Crystal & Symmetry & System & Functional & Remark & Defect formation energy [eV] \\
\hline
Ca2PtSi & R3m & neutral Si-on-Pt antisite, 28-atom cell, from the pure elements & mBEEF & doubtful: it includes the strain energy of another functional's geometry & 1.58 \\